Calculated properties

HSEsol run on YTa2O5N in Pna2_1, orthorhombic finished: net magnetic moment = 0.00 μB per formula unit
HSE06 run on NaLi5F6 in P-3m1, trigonal finished: net magnetic moment = 0.00 μB per formula unit
PBEsol run on KMo3S3 in P6_3/m, hexagonal finished: net magnetic moment = 0.00 μB per formula unit
r2SCAN run on NaCuTe in P6_3/mmc, hexagonal finished: net magnetic moment = 0.00 μB per formula unit
PBEsol run on Ir3AlSi3 in P4_1, tetragonal finished: net magnetic moment = 0.00 μB per formula unit
r2SCAN+U run on Sc3GaO6 in R-3, rhombohedral finished: net magnetic moment = 0.00 μB per formula unit
r2SCAN run on Hf3BN5 in P3 finished: net magnetic moment = 0.00 μB per formula unit
r2SCAN run on VOF3 in P-42_1m, tetragonal finished: net magnetic moment = 0.00 μB per formula unit
v2-sregTM run on GdNbO4 in I4_1/a, tetragonal (remark: other calculations of this phase find no net moment) finished: net magnetic moment = 7.00 μB per formula unit
r2SCAN run on Ca2Ni7InP3 in I-4m2, tetragonal finished: net magnetic moment = 0.00 μB per formula unit
r2SCAN run on CaPt3O6 in Cmmm finished: net magnetic moment = 0.00 μB per formula unit
r2SCAN run on Ta2AlC in R-3m finished: net magnetic moment = 0.00 μB per formula unit
optB88-vdW run on VMoO5 in P4/n, tetragonal (remark: in its own antiferromagnetic order) finished: net magnetic moment = 0.00 μB per formula unit
r2SCAN run on MgZrAl2 in P4/mmm, tetragonal finished: net magnetic moment = 0.00 μB per formula unit
r2SCAN+rVV10 run on AgSbSe2 in Fd-3m finished: net magnetic moment = 0.00 μB per formula unit
r2SCAN run on Y7Au3 in P6_3mc, hexagonal finished: net magnetic moment = 2.11 μB per formula unit
r2SCAN+rVV10 run on Sc3Zr2 in Cmcm, orthorhombic (remark: the magnetic order is undecided) finished: net magnetic moment = 0.5 μB per formula unit
r2SCAN run on CaCr6Te13O36 in P3, trigonal finished: net magnetic moment = 0.00 μB per formula unit
r2SCAN run on IrAsS in Pca21 finished: net magnetic moment = 0.00 μB per formula unit
HSE06 run on Cs2NaFeH6 in P-3m1 (remark: other calculations of this phase find no net moment) finished: net magnetic moment = 1.0 μB per formula unit
r2SCAN run on CrFeAl10 in P312, trigonal finished: net magnetic moment = 0.00 μB per formula unit
MVS run on Sr2FeCuO6 in R-3, rhombohedral (remark: another spin order may be lower) finished: net magnetic moment = 4.2 μB per formula unit
r2SCAN run on Na2AgNpSe4 in P2/m, monoclinic finished: net magnetic moment = 2.06 μB per formula unit
r2SCAN run on Cu2WO6 in P-1, triclinic finished: net magnetic moment = 0.00 μB per formula unit
r2SCAN+rVV10 run on IrReAs2Te2 in P2_1, monoclinic finished: net magnetic moment = 0.00 μB per formula unit
LDA run on Ni6AgBi in P4/mmm, tetragonal (remark: doubtful; another spin order may be lower) finished: net magnetic moment = 0.99 μB per formula unit
MS2 run on Fe3Pb2 in R-3m, rhombohedral finished: net magnetic moment = 6.92 μB per formula unit
r2SCAN run on Ta2MnRu in P4/mmm, tetragonal finished: net magnetic moment = 0.00 μB per formula unit
r2SCAN run on AgIrS2 in R3m, rhombohedral finished: net magnetic moment = 0.00 μB per formula unit
RPBE run on magnetite (Fe3O4) in Fd-3m, cubic finished: net magnetic moment = 4.00 μB per formula unit
HSE06 run on La4PdO7 in C2/m, monoclinic finished: net magnetic moment = 0.00 μB per formula unit
r2SCAN run on PrZn3As3 in P6_3/mmc, hexagonal (remark: 4f moments left out) finished: net magnetic moment = 0.00 μB per formula unit